| Crystal | Symmetry | Method | ΔE_hull [meV atom⁻¹] | Cohesive energy E_c [eV/atom] | Total density of states (TDOS) at E_F [per eV per atom] | Unrenormalised electronic heat capacity coefficient [mJ/(mol K²)] | Mass per unit volume [g/cc] |
|---|---|---|---|---|---|---|---|
| Sr₂LaIn₃ | Cmmm, No. 65 | r²SCAN | 26 | 3.02 | 0.48 | 6.78 | 5.61 |